DFT results

With optB88-vdW, we obtain for FePt (iron platinum) (Pmma) a net magnetic moment of 0.00 μB/formula unit.